Calculated properties

TiRu2P2 (space group I4/mmm), on the lattice of ScRu2P2 | r²SCAN | mean distance to the nearest neighbour 2.420 Å | mean distance from the Ti site to its 16 nearest neighbours 3.039 Å
(331) Ru3Si surface (space group No. 225) | r²SCAN (remark: perhaps lowered by a distortion) | surface energy 1.95 J/m²
(101) Y5Mg4Al surface (space group No. 123), top layer YMg, then YMg and YAl | r²SCAN | surface energy 1.14 J/m²
C6H22N4O16P4Zn4 (space group P-1) | r2SCAN+rVV10 | electrons per atom (filled shells, N 2p) 3.8 | band centre from the valence band top (filled shells, N 2p) -7.25 eV | electrons per atom (filled shells, H 1s) 0.6 | band centre from the valence band top (filled shells, H 1s) -6.02 eV | electrons per atom (filled shells, Zn 3d) 9.9 | band centre from the valence band top (filled shells, Zn 3d) -3.86 eV
film of XeF4(100) on MgF2(101) | r2SCAN+rVV10 with HSE06 band edges | valence offset (film less substrate) 0.616 eV | conduction offset (film less substrate) -4.37 eV
NH4CdBr3 (space group No. 62) | r2SCAN+rVV10 shifted to the HSE06 gap | refractive index at 589 nm (along a) 1.93 | refractive index at 589 nm (along b) 1.95 | refractive index at 589 nm (along c) 1.91
ZnZr2F11 (space group No. 15) | HSE06 | theoretical band gap 2.24 eV
Y3BiO2S4 (space group No. 8) | LDA | hole mass (harmonic mean over directions) 1.079 m_e
TiAgF6 (space group No. 2), neutral interstitial Cu atom, 32-atom supercell, elemental reference states | r²SCAN | formation energy -2.15 eV
Hf3TiN4 (space group No. 221), dilute limit of Cu doping | r²SCAN (remark: it replaces Ti) | heat of solution at saturation 0.98 eV | change of volume 0.5 Å³ per solute atom
Ba5Zn2(BO3)4F2 (space group C2/c) | r²SCAN | elastic constant (C44) 23.9 GPa | elastic constant (C55) 33.3 GPa | elastic constant (C66) 27.6 GPa | elastic constant (C15) 9.3 GPa | elastic constant (C25) 4.5 GPa | elastic constant (C35) 2.2 GPa
LaPd2SnP (space group No. 129) | r²SCAN | colour CIELAB (L*) 74 | colour CIELAB (a*) -3 | colour CIELAB (b*) 5 | colour CIELAB (C*) 6